{"compound": "rutile NbO2", "method": "PBEsol+DMFT", "Sommerfeld coefficient γ [mJ/(mol K²)]": 4.221}
{"compound": "NiRhAsO6", "space_group": "P-31c", "method": "r²SCAN+U", "isochoric molar heat capacity at 50 K [J/(mol K)]": 14.4, "isochoric molar heat capacity at 100 K [J/(mol K)]": 53.1, "isochoric molar heat capacity at 200 K [J/(mol K)]": 120.6, "isochoric molar heat capacity at 298 K [J/(mol K)]": 161.1, "isochoric molar heat capacity at 600 K [J/(mol K)]": 205.2, "isochoric molar heat capacity at 1000 K [J/(mol K)]": 216.9}
{"compound": "BaCa2Te3", "space_group": "P-3m1", "method": "r²SCAN+rVV10", "isochoric molar heat capacity at 50 K [J/(mol K)]": 73.8, "isochoric molar heat capacity at 100 K [J/(mol K)]": 120.0, "isochoric molar heat capacity at 200 K [J/(mol K)]": 141.0, "isochoric molar heat capacity at 298 K [J/(mol K)]": 145.8, "isochoric molar heat capacity at 600 K [J/(mol K)]": 148.8, "isochoric molar heat capacity at 1000 K [J/(mol K)]": 149.4}
{"compound": "CrNi5", "space_group": "P-62m", "method": "PBEsol+DMFT", "Sommerfeld coefficient γ [mJ/(mol K²)]": 70.08}
{"compound": "MnRhTiTe4", "space_group": "P1", "method": "r2SCAN", "E_above_hull [meV/atom]": 79, "E_coh per atom [eV per atom]": 3.78, "total DOS at the Fermi energy [per eV per atom]": 0.36, "band-structure Sommerfeld coefficient γ_band [mJ/(mol K²)]": 5.88, "crystallographic density Dx [g cm⁻³]": 6.93, "formation energy per atom including spin-orbit coupling [eV per atom]": -0.571}
{"compound": "Sc2IrCu", "space_group": "Fm-3m", "method": "r2SCAN", "lowest zone-center optical phonon frequency (negative if imaginary) [cm^-1]": 104.6, "mean coefficient of linear thermal expansion at T = 300 K [ppm/°C]": 10.36, "overall Grueneisen parameter (T = 300 K)": 1.782, "isobaric heat capacity at 300 K [J/(mol K)]": 97.28, "S at 298.15 K [J/(mol K)]": 141.04}
{"compound": "KInTe2", "space_group": "I4/mcm", "method": "r²SCAN+rVV10, harmonic, at constant volume", "molar heat capacity at constant volume at 298 K (harmonic, r²SCAN) [J/(mol K)]": 97.6}
{"compound": "Ni20Al3B6", "space_group": "Fm-3m", "method": "r2SCAN", "isochoric molar heat capacity at 50 K [J/(mol K)]": 72, "isochoric molar heat capacity at 100 K [J/(mol K)]": 273, "isochoric molar heat capacity at 200 K [J/(mol K)]": 508, "isochoric molar heat capacity at 298 K [J/(mol K)]": 606, "isochoric molar heat capacity at 600 K [J/(mol K)]": 690, "isochoric molar heat capacity at 1000 K [J/(mol K)]": 710}
{"compound": "BaAu2Zn9", "space_group": "I4_1/amd", "method": "r2SCAN", "E_above_hull [meV/atom]": 23, "E_coh per atom [eV per atom]": 2.13, "total DOS at the Fermi energy [per eV per atom]": 0.32, "band-structure Sommerfeld coefficient γ_band [mJ/(mol K²)]": 9.1, "crystallographic density Dx [g cm⁻³]": 9.00, "formation energy per atom including spin-orbit coupling [eV per atom]": -0.301}
{"compound": "ScHfZn4", "space_group": "F-43m", "method": "r2SCAN", "E_above_hull [meV/atom]": 41, "E_coh per atom [eV per atom]": 3.02, "total DOS at the Fermi energy [per eV per atom]": 0.50, "band-structure Sommerfeld coefficient γ_band [mJ/(mol K²)]": 7.08, "crystallographic density Dx [g cm⁻³]": 8.22, "formation energy per atom including spin-orbit coupling [eV per atom]": -0.307}
{"compound": "Y2Ni2SiC", "space_group": "Immm", "method": "r2SCAN", "E_above_hull [meV/atom]": 51, "E_coh per atom [eV per atom]": 5.58, "total DOS at the Fermi energy [per eV per atom]": 0.76, "band-structure Sommerfeld coefficient γ_band [mJ/(mol K²)]": 10.74, "crystallographic density Dx [g cm⁻³]": 5.60}
{"compound": "YbAg2Sn", "space_group": "Fm-3m", "method": "r2SCAN", "E_above_hull [meV/atom]": 67, "E_coh per atom [eV per atom]": 3.13, "total DOS at the Fermi energy [per eV per atom]": 0.43, "band-structure Sommerfeld coefficient γ_band [mJ/(mol K²)]": 4.04, "crystallographic density Dx [g cm⁻³]": 9.97, "formation energy per atom including spin-orbit coupling [eV per atom]": -0.370}
{"compound": "Ag4SbTe4", "space_group": "C2/m", "method": "r²SCAN+rVV10", "E_above_hull [meV/atom]": 79, "E_coh per atom [eV per atom]": 2.84, "total DOS at the Fermi energy [per eV per atom]": 0.35, "band-structure Sommerfeld coefficient γ_band [mJ/(mol K²)]": 7.38, "crystallographic density Dx [g cm⁻³]": 7.21, "formation energy per atom including spin-orbit coupling [eV per atom]": -0.006}
{"compound": "Tl2SiS3", "space_group": "P-1", "method": "r²SCAN+rVV10", "S_vib(50 K) [J/(mol K)]": 59.4, "S_vib(100 K) [J/(mol K)]": 114.0, "S_vib(200 K) [J/(mol K)]": 189.6, "S_vib(298 K) [J/(mol K)]": 240.6, "S_vib(600 K) [J/(mol K)]": 339.0, "S_vib(1000 K) [J/(mol K)]": 414.0}
{"compound": "Ba2CuSb2", "space_group": "C2/m", "method": "r²SCAN+rVV10", "E_above_hull [meV/atom]": 30, "E_coh per atom [eV per atom]": 3.80, "total DOS at the Fermi energy [per eV per atom]": 0.05, "band-structure Sommerfeld coefficient γ_band [mJ/(mol K²)]": 0.65, "crystallographic density Dx [g cm⁻³]": 5.88, "formation energy per atom including spin-orbit coupling [eV per atom]": -0.962}
{"compound": "CoRuRh2", "space_group": "P4/mmm", "method": "r2SCAN", "E_above_hull [meV/atom]": 67, "E_coh per atom [eV per atom]": 5.43, "total DOS at the Fermi energy [per eV per atom]": 0.88, "band-structure Sommerfeld coefficient γ_band [mJ/(mol K²)]": 8.28, "crystallographic density Dx [g cm⁻³]": 11.56}
{"compound": "BaSrNb2O6", "space_group": "Fm-3m", "method": "PBEsol+DMFT", "Sommerfeld coefficient γ [mJ/(mol K²)]": 8.19}
{"compound": "Ni6Zn2N", "system": "(111) film, ~12 Å thick, indexed on the ordered crystal's axes", "method": "PBEsol+DMFT", "Sommerfeld coefficient γ [mJ/(mol K²)]": 17.235}
{"compound": "Sr5Ga4", "space_group": "C2/m", "method": "r2SCAN", "E_above_hull [meV/atom]": 51, "E_coh per atom [eV per atom]": 2.67, "total DOS at the Fermi energy [per eV per atom]": 0.59, "band-structure Sommerfeld coefficient γ_band [mJ/(mol K²)]": 12.42, "crystallographic density Dx [g cm⁻³]": 4.05}
{"compound": "PbBi2CdO6", "space_group": "R3", "method": "r2SCAN", "isochoric molar heat capacity at 50 K [J/(mol K)]": 58, "isochoric molar heat capacity at 100 K [J/(mol K)]": 115, "isochoric molar heat capacity at 200 K [J/(mol K)]": 184, "isochoric molar heat capacity at 298 K [J/(mol K)]": 214, "isochoric molar heat capacity at 600 K [J/(mol K)]": 239, "isochoric molar heat capacity at 1000 K [J/(mol K)]": 246}
{"compound": "amorphous Nb8.6Te23.3O68.1", "method": "r²SCAN+rVV10", "remark": "a learned potential made the glass", "vibrational entropy at 300 K [k_B per atom]": 2.73, "zero-point energy (ZPE) [meV/atom]": 64.5}
{"compound": "SmOCl", "space_group": "P4/nmm", "method": "r2SCAN", "isochoric molar heat capacity at 50 K [J/(mol K)]": 16.5, "isochoric molar heat capacity at 100 K [J/(mol K)]": 36.9, "isochoric molar heat capacity at 200 K [J/(mol K)]": 56.7, "isochoric molar heat capacity at 298 K [J/(mol K)]": 64.8, "isochoric molar heat capacity at 600 K [J/(mol K)]": 72.0, "isochoric molar heat capacity at 1000 K [J/(mol K)]": 73.8}
{"compound": "Sr2MgBiSb", "space_group": "Cmc2_1", "method": "r²SCAN+rVV10", "S_vib(50 K) [J/(mol K)]": 39.0, "S_vib(100 K) [J/(mol K)]": 94.5, "S_vib(200 K) [J/(mol K)]": 169.5, "S_vib(298 K) [J/(mol K)]": 217.0, "S_vib(600 K) [J/(mol K)]": 302.5, "S_vib(1000 K) [J/(mol K)]": 366.0}
{"compound": "NbAsP", "space_group": "P4/nmm", "method": "PBEsol+DMFT", "Sommerfeld coefficient γ [mJ/(mol K²)]": 3.267}
{"compound": "MgAu2Al2", "space_group": "Pmmn", "method": "r2SCAN", "E_above_hull [meV/atom]": 40, "E_coh per atom [eV per atom]": 3.64, "total DOS at the Fermi energy [per eV per atom]": 0.27, "band-structure Sommerfeld coefficient γ_band [mJ/(mol K²)]": 3.15, "crystallographic density Dx [g cm⁻³]": 8.71, "formation energy per atom including spin-orbit coupling [eV per atom]": -0.522}
{"compound": "MnRhAs", "space_group": "P-62m", "method": "r2SCAN", "E_above_hull [meV/atom]": 0.0, "E_coh per atom [eV per atom]": 4.36, "total DOS at the Fermi energy [per eV per atom]": 0.54, "band-structure Sommerfeld coefficient γ_band [mJ/(mol K²)]": 3.81, "crystallographic density Dx [g cm⁻³]": 8.58}
{"compound": "Ca4NiPt", "space_group": "C2/c", "method": "r2SCAN", "E_above_hull [meV/atom]": 74, "E_coh per atom [eV per atom]": 3.51, "total DOS at the Fermi energy [per eV per atom]": 0.49, "band-structure Sommerfeld coefficient γ_band [mJ/(mol K²)]": 6.96, "crystallographic density Dx [g cm⁻³]": 4.24, "formation energy per atom including spin-orbit coupling [eV per atom]": -0.382}
{"compound": "La12MgNi5", "space_group": "Immm", "method": "r2SCAN", "E_above_hull [meV/atom]": 5, "E_coh per atom [eV per atom]": 4.21, "total DOS at the Fermi energy [per eV per atom]": 0.91, "band-structure Sommerfeld coefficient γ_band [mJ/(mol K²)]": 38.5, "crystallographic density Dx [g cm⁻³]": 6.25}
{"compound": "amorphous Al31.2Y8.8O60", "method": "r²SCAN+rVV10", "remark": "a learned potential made the glass", "vibrational entropy at 300 K [k_B per atom]": 1.82, "zero-point energy (ZPE) [meV/atom]": 84.3}
{"compound": "Ni4Cu3", "space_group": "R3", "system": "using the Pt4Cu3 cell parameters", "method": "PBEsol+DMFT", "Sommerfeld coefficient γ [mJ/(mol K²)]": 98.00}
{"compound": "Ca2LaAg2Al7", "space_group": "R-3m", "method": "r2SCAN", "E_above_hull [meV/atom]": 7, "E_coh per atom [eV per atom]": 3.64, "total DOS at the Fermi energy [per eV per atom]": 0.39, "band-structure Sommerfeld coefficient γ_band [mJ/(mol K²)]": 10.9, "crystallographic density Dx [g cm⁻³]": 4.21}
{"compound": "TiW2Se4Te2", "space_group": "P3m1", "method": "PBEsol+DMFT", "Sommerfeld coefficient γ [mJ/(mol K²)]": 9.990}